At the rev-vdW-DF2 level, TiSb2O6F2 (space group P-3m1) shows a unit cell volume (Z = 1) of 155.8 Å³ and a volume per atom of 14.16 Å³. According to PET-OMat-S (machine-learned potential), BaPbCa2Te4 (space group P4/mmm) has a conventional cell volume of 294.5 Å³ and a number of formula units Z of 1. At the DFT (PBEsol) level, TaSc2C2 (space group C2/c) shows a unit-cell volume of 284.0 Å³, a number of atoms in the cell of 20 and a volume per atom of 14.20 Å³. According to r2SCAN meta-GGA, GePN3 (space group P21) has a cell volume of 119.5 Å³, a number of formula units Z of 2 and a volume per atom of 11.95 Å³. At the HSE06 hybrid DFT level, AlAuV (space group P63/mmc) (remark: not the ground state) shows a cell volume of 96.21 Å³ and a number of formula units Z of 2. At the revTPSS level, CSi3 (space group R-3m) shows a cell volume (hexagonal axes, 12 atoms) of 182.9 Å³ and a volume per atom of 15.24 Å³. At the DFT (PBEsol) level, InAu2Mn (space group Pmmm) shows a volume of the unit cell of 69.28 Å³ and a number of atoms in the cell of 4. According to r2SCAN+rVV10, C2H9BKN (space group P21/c) has a unit cell volume (Z = 4) of 530.9 Å³. At the r2SCAN+rVV10 level, rock-salt VN shows a conventional cell volume of 70.88 Å³ and a number of formula units Z of 4. According to DFT (PBEsol), NiPtIr12 (space group P-1) has a unit cell volume (Z = 1) of 194.6 Å³. According to HSE06+D3, Na2O2 (space group P-62m) has a unit cell volume of 139.0 Å³ and a number of atoms in the cell of 12. At the HSE06 hybrid DFT level, Pr2(CN2)NBr (space group Cmmm) shows a volume of the unit cell of 511.0 Å³ and a number of formula units Z of 4.